First-principles data

According to DFT (LDA), CsRbAuP [Ama2, No. 40] has a unit cell volume (16 atoms) of 476.6 Å³ and a volume per atom of 29.79 Å³.